Calculations on the (21-30) surface of B1 Sc2 Se1 Si1 (P6_3/mmc, no. 194) with DFT-r2SCAN yield a γ_surf of 1.3 J/m^2.